Simulation summary

When Li2SeTa2Te3 (P3m1) is calculated with MACE-MPA-0 (machine-learned potential), the unit cell volume is 171.7 Å³, the number of formula units Z is 1 and the volume per atom is 21.46 Å³.
We ran MACE-MPA-0 (machine-learned potential) on In2ScGaO6 (R3) and found that its cell volume (hexagonal axes) is 360.6 Å³ and its number of atoms in the cell is 30.
When CoFe2Mn (Cmmm) is calculated with DFT-PBEsol, the unit cell volume (8 atoms) is 86.56 Å³.
We ran MACE-MPA-0 (machine-learned potential) on YBa2Cu3O7 (Pmmm) and found that its conventional cell volume is 179.0 Å³ and its number of formula units Z is 1.
When MgCoIrSn (F-43m) is calculated with DFT-HSE06, the cell volume V (Z = 4) is 250.8 Å³.
We ran SOGGA on HfIr2Mg2TiZn2 (P-4m2) and found that its conventional cell volume is 123.8 Å³ and its number of formula units Z is 1.
We ran EAM (force field) on AgAu2 (Cmcm) and found that its unit cell volume (Z = 4) is 201.4 Å³.
We ran DFT-r2SCAN on Bi2Ca (Cmmm) and found that its volume of the unit cell (Z = 4) is 376.1 Å³.